First-principles data

MS0 gives CuAgBr2 in P-4m2 (remark: doubtful: the cell and its end members may not have kept one structure) an energy relative to the composition-weighted average of CuBr and AgBr in their F-43m forms of 7.327 meV atom⁻¹.